PBEsol+DMFT predicts that Sc2CrN3 in I4/mmm (remark: not the ground state) has a maximum PM-phase persistent d-shell moment of 2.854 μ_B and a largest instantaneous d-shell magnetic moment of 3.077 μ_B.

revM06 gives C6H6N2O4S in Cc (+2.25% shear strain between [001] and [010]) a calculated energy gap of 5.7 eV.